First-principles data

Mn3Ge (P63/mmc, hexagonal); r²SCAN (remark: doubtful); unit cell volume (Z = 2): 113.7 Å³
MnFe2Cd (P4/mmm, tetragonal); PET-OMat-S (machine-learned potential); unit cell volume: 56.86 Å³; number of atoms in the cell: 4; volume per atom: 14.22 Å³
NiCu4Zn (Cmmm, orthorhombic); r²SCAN; unit cell volume: 138.0 Å³; number of formula units Z: 2
ordered Si0.375Ge0.625 (Amm2, orthorhombic); r²SCAN; unit cell volume (16 atoms): 366.4 Å³
Ge2HfN4 (R3m, rhombohedral); r²SCAN; unit cell volume (hexagonal axes, 42 atoms): 470.6 Å³
PtPdNi2 (R-3m, rhombohedral); r²SCAN; unit cell volume (hexagonal axes): 316.2 Å³; number of atoms in the cell: 24
PtAu3 (P4/mmm, tetragonal); r²SCAN; unit cell volume (Z = 1): 67.63 Å³
KNiCl3 (Imma); r²SCANh; unit cell volume: 443.0 Å³; number of atoms in the cell: 20